Simulation summary

[HSE06 hybrid DFT] ScLa3O6 (Ia-3): magnetic moment = 0.00 μB per formula unit
[HSE06 hybrid DFT] Fe9Co2Ni (P4/mmm) (remark: another spin order may be lower): magnetic moment = 30.76 μB per formula unit